First-principles data

Compound	Symmetry	Functional	Remark	net magnetic moment μ [μ_B/atom]
cubic PbY3	Pm-3m	GGA-PBE	-	0.34
cubic Co2Ta3Si	Fd-3m	r²SCAN	the magnetic order is undecided	0.34